Simulation summary

formula & symmetry & system & functional & result \\
\hline
BaCaSiS4 & P21/m & electrons & r2SCAN+SOC & thermopower S with 1e+18 carriers/cm³ at 600 K -564 μV/K; thermopower S with 1e+19 carriers/cm³ at 600 K -367 μV/K; thermopower S with 1e+20 carriers/cm³ at 600 K -181 μV/K; thermopower S with 1e+21 carriers/cm³ at 600 K -56 μV/K \\
CaLaCr$_{2}$O$_{6}$ & Pmn2$_{1}$, #31 & - & r2SCAN+rVV10 & ΔE$_{f}$ -3.01 eV atom⁻¹ \\